Be$_2$GeRu$_2$Si in P4mm (temperature: 300) was studied in Boltzmann equation in PET-MAD, on a structure that the potential relaxed and DFT didn't, where its relative coherence contribution to the lattice thermal conductivity at 300 K (BTE, machine-learned potential) equals 0.54 %, its four-phonon scattering rate normalized to the total rate for heat-carrying phonons at 300 K (BTE with MLP force constants) equals 4.3 %, its thermal-conductivity-weighted median phonon mean free path at 300 K from the BTE with a machine-learning interatomic potential equals 25.3 nm, its lattice contribution to the a-axis thermal conductivity at 300 K (MLFF + BTE) equals 14.35 W/m-K, its κ$_{lat}$ along the b axis at 300 K from the phonon Boltzmann equation with a machine-learned potential equals 14.35 W/m-K and its MLIP-based BTE lattice thermal conductivity along c at 300 K equals 13.56 W/m-K.
Cs2SnTe3 in P-1 (temperature: 300) was studied in Boltzmann equation in PET-MAD, on a structure that the potential relaxed and DFT didn't, where its relative coherence contribution to the lattice thermal conductivity at 300 K (BTE, machine-learned potential) equals 31.88 %, its four-phonon scattering rate normalized to the total rate for heat-carrying phonons at 300 K (BTE with MLP force constants) equals 15.3 %, its thermal-conductivity-weighted median phonon mean free path at 300 K from the BTE with a machine-learning interatomic potential equals 5.2 nm, its lattice contribution to the a-axis thermal conductivity at 300 K (MLFF + BTE) equals 0.34 W/m-K, its κ$_{lat}$ along the b axis at 300 K from the phonon Boltzmann equation with a machine-learned potential equals 0.25 W/m-K and its MLIP-based BTE lattice thermal conductivity along c at 300 K equals 0.27 W/m-K.